DFT results

* In0.3125Al0.6875N/In0.1875Ga0.8125N on GaN(0001): HSE06 + spin-orbit coupling ΔE$_c$ (In$_{0.1875}$Ga$_{0.8125}$N relative to In$_{0.3125}$Al$_{0.6875}$N) -0.325 eV, theoretical energy gap of In$_{0.3125}$Al$_{0.6875}$N 2.908 eV, theoretical energy gap of In$_{0.1875}$Ga$_{0.8125}$N 2.385 eV
* In0.875Ga0.125As/Al0.25Ga0.75Sb on GaSb(001): HSE06 + spin-orbit coupling ΔE$_c$ (Al$_{0.25}$Ga$_{0.75}$Sb relative to In$_{0.875}$Ga$_{0.125}$As) 1.09 eV, ΔE$_v$ (In$_{0.875}$Ga$_{0.125}$As relative to Al$_{0.25}$Ga$_{0.75}$Sb) -0.424 eV, theoretical energy gap of In$_{0.875}$Ga$_{0.125}$As 0.218 eV, theoretical energy gap of Al$_{0.25}$Ga$_{0.75}$Sb 0.880 eV
* Cd0.875Mg0.125S0.75Te0.25/In0.75Ga0.25As on Hg0.3125Mg0.6875Se(110): HSE06 + spin-orbit coupling (remark: this method failed a lab check: barrier for electrons) ΔE$_c$ (In$_{0.75}$Ga$_{0.25}$As relative to Cd$_{0.875}$Mg$_{0.125}$S$_{0.75}$Te$_{0.25}$) -0.405 eV
* Mg0.125Zn0.875O/Mg0.3125Zn0.6875O on GaN(0001): HSE06 + spin-orbit coupling ΔE$_c$ (Mg$_{0.3125}$Zn$_{0.6875}$O relative to Mg$_{0.125}$Zn$_{0.875}$O) 0.251 eV, theoretical energy gap of Mg$_{0.125}$Zn$_{0.875}$O 2.728 eV, theoretical energy gap of Mg$_{0.3125}$Zn$_{0.6875}$O 3.141 eV
* InSb/In0.6875Al0.3125Sb on InSb(001): HSE06 + spin-orbit coupling ΔE$_c$ (In$_{0.6875}$Al$_{0.3125}$Sb relative to InSb) 0.316 eV, ΔE$_v$ (InSb relative to In$_{0.6875}$Al$_{0.3125}$Sb) 0.0553 eV, theoretical energy gap of InSb 0.0771 eV, theoretical energy gap of In$_{0.6875}$Al$_{0.3125}$Sb 0.448 eV
* interface of Zn$_{0.9375}$Mg$_{0.0625}$Se with Ge, (110) orientation, at the in-plane lattice constant of GaAs: HSE06 + spin-orbit coupling (remark: this method failed a lab check: barrier for electrons) ΔE$_c$ (Ge relative to Zn$_{0.9375}$Mg$_{0.0625}$Se) -0.049 eV
* interface of Zn$_{0.6875}$Cd$_{0.3125}$Se with Zn$_{0.25}$Mg$_{0.75}$S$_{0.375}$Se$_{0.625}$, (001) orientation, at the in-plane lattice constant of Zn$_{0.75}$Cd$_{0.25}$Se: HSE06 + spin-orbit coupling ΔE$_c$ (Zn$_{0.25}$Mg$_{0.75}$S$_{0.375}$Se$_{0.625}$ relative to Zn$_{0.6875}$Cd$_{0.3125}$Se) 0.620 eV, ΔE$_v$ (Zn$_{0.6875}$Cd$_{0.3125}$Se relative to Zn$_{0.25}$Mg$_{0.75}$S$_{0.375}$Se$_{0.625}$) 0.834 eV, theoretical energy gap of Zn$_{0.6875}$Cd$_{0.3125}$Se 1.91 eV, theoretical energy gap of Zn$_{0.25}$Mg$_{0.75}$S$_{0.375}$Se$_{0.625}$ 3.36 eV
* interface of CdSe with In$_{0.1875}$Ga$_{0.8125}$As$_{0.25}$Sb$_{0.75}$, (110) orientation, at the in-plane lattice constant of CdSe: HSE06 + spin-orbit coupling (remark: this method failed a lab check: barrier for electrons) ΔE$_c$ (In$_{0.1875}$Ga$_{0.8125}$As$_{0.25}$Sb$_{0.75}$ relative to CdSe) 0.272 eV
* interface of In$_{0.875}$Al$_{0.125}$As with Al$_{0.625}$Ga$_{0.375}$Sb, (001) orientation, at the in-plane lattice constant of GaSb: HSE06 + spin-orbit coupling ΔE$_c$ (Al$_{0.625}$Ga$_{0.375}$Sb relative to In$_{0.875}$Al$_{0.125}$As) 1.236 eV, ΔE$_v$ (In$_{0.875}$Al$_{0.125}$As relative to Al$_{0.625}$Ga$_{0.375}$Sb) -0.383 eV, theoretical energy gap of In$_{0.875}$Al$_{0.125}$As 0.448 eV, theoretical energy gap of Al$_{0.625}$Ga$_{0.375}$Sb 1.302 eV
* MgS0.5Se0.5/MgS0.25Se0.75 on GaAs(001): HSE06 + spin-orbit coupling ΔE$_c$ (MgS$_{0.25}$Se$_{0.75}$ relative to MgS$_{0.5}$Se$_{0.5}$) -0.048 eV, ΔE$_v$ (MgS$_{0.5}$Se$_{0.5}$ relative to MgS$_{0.25}$Se$_{0.75}$) -0.184 eV, theoretical energy gap of MgS$_{0.5}$Se$_{0.5}$ 3.804 eV, theoretical energy gap of MgS$_{0.25}$Se$_{0.75}$ 3.572 eV
* In0.75Al0.25As0.3125P0.6875/In0.5625Al0.1875Ga0.25As on InP(001): HSE06 + spin-orbit coupling ΔE$_c$ (In$_{0.5625}$Al$_{0.1875}$Ga$_{0.25}$As relative to In$_{0.75}$Al$_{0.25}$As$_{0.3125}$P$_{0.6875}$) -0.333 eV, ΔE$_v$ (In$_{0.75}$Al$_{0.25}$As$_{0.3125}$P$_{0.6875}$ relative to In$_{0.5625}$Al$_{0.1875}$Ga$_{0.25}$As) -0.291 eV, theoretical energy gap of In$_{0.75}$Al$_{0.25}$As$_{0.3125}$P$_{0.6875}$ 1.51 eV, theoretical energy gap of In$_{0.5625}$Al$_{0.1875}$Ga$_{0.25}$As 0.882 eV
* interface of InP with In$_{0.625}$Al$_{0.25}$Ga$_{0.125}$As, (001) orientation, at the in-plane lattice constant of InP: HSE06 + spin-orbit coupling ΔE$_c$ (In$_{0.625}$Al$_{0.25}$Ga$_{0.125}$As relative to InP) -0.116 eV, ΔE$_v$ (InP relative to In$_{0.625}$Al$_{0.25}$Ga$_{0.125}$As) -0.344 eV, theoretical energy gap of InP 1.384 eV, theoretical energy gap of In$_{0.625}$Al$_{0.25}$Ga$_{0.125}$As 0.924 eV
* In0.3125Ga0.6875As0.75Sb0.25/In0.375Al0.5625Ga0.0625As on In0.25Al0.75As(001): HSE06 + spin-orbit coupling ΔE$_c$ (In$_{0.375}$Al$_{0.5625}$Ga$_{0.0625}$As relative to In$_{0.3125}$Ga$_{0.6875}$As$_{0.75}$Sb$_{0.25}$) 0.430 eV, ΔE$_v$ (In$_{0.3125}$Ga$_{0.6875}$As$_{0.75}$Sb$_{0.25}$ relative to In$_{0.375}$Al$_{0.5625}$Ga$_{0.0625}$As) 0.657 eV, theoretical energy gap of In$_{0.3125}$Ga$_{0.6875}$As$_{0.75}$Sb$_{0.25}$ 0.542 eV, theoretical energy gap of In$_{0.375}$Al$_{0.5625}$Ga$_{0.0625}$As 1.63 eV
* In0.25Ga0.75P/Al0.9375Ga0.0625As on GaAs(001): HSE06 + spin-orbit coupling ΔE$_c$ (Al$_{0.9375}$Ga$_{0.0625}$As relative to In$_{0.25}$Ga$_{0.75}$P) -0.090 eV, ΔE$_v$ (In$_{0.25}$Ga$_{0.75}$P relative to Al$_{0.9375}$Ga$_{0.0625}$As) 0.140 eV, theoretical energy gap of In$_{0.25}$Ga$_{0.75}$P 1.919 eV, theoretical energy gap of Al$_{0.9375}$Ga$_{0.0625}$As 1.968 eV
* interface of In$_{0.75}$Ga$_{0.25}$As$_{0.4375}$P$_{0.5625}$ with In$_{0.75}$Al$_{0.25}$As$_{0.1875}$P$_{0.8125}$, (001) orientation, at the in-plane lattice constant of In$_{0.75}$Al$_{0.25}$As$_{0.1875}$P$_{0.8125}$: HSE06 + spin-orbit coupling ΔE$_c$ (In$_{0.75}$Al$_{0.25}$As$_{0.1875}$P$_{0.8125}$ relative to In$_{0.75}$Ga$_{0.25}$As$_{0.4375}$P$_{0.5625}$) 0.382 eV, ΔE$_v$ (In$_{0.75}$Ga$_{0.25}$As$_{0.4375}$P$_{0.5625}$ relative to In$_{0.75}$Al$_{0.25}$As$_{0.1875}$P$_{0.8125}$) 0.292 eV, theoretical energy gap of In$_{0.75}$Ga$_{0.25}$As$_{0.4375}$P$_{0.5625}$ 1.05 eV, theoretical energy gap of In$_{0.75}$Al$_{0.25}$As$_{0.1875}$P$_{0.8125}$ 1.72 eV
* interface of β-Al$_{0.75}$In$_{0.25}$GaO$_3$ with β-Al$_{0.25}$Ga$_{1.75}$O$_3$, (−201) orientation, at the in-plane lattice constant of β-Ga$_2$O$_3$: a dielectric-dependent hybrid + spin-orbit coupling ΔE$_c$ (β-Al$_{0.25}$Ga$_{1.75}$O$_3$ relative to β-Al$_{0.75}$In$_{0.25}$GaO$_3$) -0.373 eV, theoretical energy gap of β-Al$_{0.75}$In$_{0.25}$GaO$_3$ 5.527 eV, theoretical energy gap of β-Al$_{0.25}$Ga$_{1.75}$O$_3$ 5.247 eV